{"formula": "CdZn4S5", "sg": "#156", "case": "Cd vacancy defect, Wyckoff site 1a, x = 0, y = 0, z = 0.21", "xc": "r²SCAN with HSE06 band edges", "remark": "further charges may be stable", "(2+/0) level relative to the valence band maximum [eV]": 0.13, "(2+/0) level's depth below the conduction band minimum [eV]": 2.44, "(1−/2−) level relative to the valence band maximum [eV]": 1.13, "(1−/2−) level's depth below the conduction band minimum [eV]": 1.43}
{"formula": "K2MgV2O7", "sg": "P42/mnm", "xc": "r2SCAN", "remark": "without LO-TO splitting", "highest phonon wavenumber at q = 0 (without LO–TO splitting) [cm⁻¹]": 1002}
{"formula": "Ti3TaC2", "sg": "#166", "xc": "r2SCAN", "color coordinate L*": 75, "CIELAB a*": 1, "CIE b*": 5, "C* (CIELAB color)": 5}
{"formula": "ferroelectric orthorhombic HfO2", "case": "complex of Al substituting for Hf and F substituting for O", "xc": "r2SCAN", "remark": "the host may rearrange around Al_Hf–F_O(+2); the host may rearrange around Al_Hf(+1)", "association energy (positive means attraction) for Al_Hf¹⁺ + F_O¹⁺ -> (Al_Hf-F_O)²⁺ [eV]": 0.14}
{"formula": "Ba3Tb2O5Cl2", "sg": "#139", "case": "electrons", "xc": "r²SCAN + spin-orbit coupling", "thermoelectric power at 600 K and a carrier density of 1e+18 cm⁻³ [μV/K]": -540, "thermoelectric power at 600 K and a carrier density of 1e+19 cm⁻³ [μV/K]": -344, "thermoelectric power at 600 K and a carrier density of 1e+20 cm⁻³ [μV/K]": -158, "thermoelectric power at 600 K and a carrier density of 1e+21 cm⁻³ [μV/K]": -48}
{"formula": "NbVFe", "sg": "#74", "xc": "r2SCAN", "E_f [eV per atom]": -0.1}
{"formula": "Ta2SbO6F", "sg": "#74", "case": "start: HSE06", "xc": "G₀W₀@HSE06", "minimum direct G0W0 band gap (HSE06 starting point) [eV]": 4.15, "excess of the smallest direct quasiparticle bandgap over the fundamental one in one-shot GW from HSE06 [eV]": 0.04}
{"formula": "SrZnPF", "sg": "#129", "xc": "r2SCAN", "E(VB) − E(VB−1) [eV]": 0.00}
{"formula": "Pna21 MgGeN2(010) on R-3c Fe2O3(01-12)", "xc": "r²SCAN+rVV10 with HSE06 band edges", "ΔEv (MgGeN2 relative to Fe2O3) [eV]": -0.0857, "ΔEc (MgGeN2 relative to Fe2O3) [eV]": 0.637}
{"formula": "FeNi2Rh5", "sg": "#139", "xc": "r²SCAN + spin-orbit coupling", "orbital moment μL of Ni for spins parallel to the c axis [μ_B]": 0.062, "Ni orbital moment for magnetization along the a axis [μ_B]": 0.054}
{"formula": "Zn3O(SO4)2", "sg": "#11", "case": "electrons", "xc": "HSE06 + spin-orbit coupling", "thermoelectric power at 900 K and a carrier density of 1e+18 cm⁻³ [μV/K]": -536, "thermoelectric power at 900 K and a carrier density of 1e+19 cm⁻³ [μV/K]": -340, "thermoelectric power at 900 K and a carrier density of 1e+20 cm⁻³ [μV/K]": -157}
{"formula": "GaAlAsP", "sg": "#160", "xc": "r2SCAN", "E_f [eV per atom]": -0.6}
{"formula": "Cd3Zn3S2Te4", "sg": "#156", "xc": "GW (G₀W₀@r²SCAN)", "calculated smallest direct gap [eV]": 1.016}
{"formula": "Mg2Si2AsP3", "sg": "C2", "case": "Al on Si's site", "xc": "r²SCAN with HSE06 band edges", "number of unpaired electrons in the 0 charge state": 1, "number of unpaired electrons in the -1 charge state": 0.00}
{"formula": "AgZn2WO6", "sg": "P21/c", "xc": "r2SCAN", "antiferromagnetic transition temperature [K]": 51, "mean-field transition temperature TMF [K]": 89, "ΘCW [K]": -104, "bandwidth of spin-wave excitations [meV]": 59, "maximum magnon propagation speed [km s⁻¹]": 43, "smallest spin wave velocity [km s⁻¹]": 7.7}
{"formula": "Au7Al", "sg": "#2", "xc": "PET-MAD-S 1.6 (machine-learned potential)", "remark": "doubtful", "cell volume per atom [Å3/atom]": 17}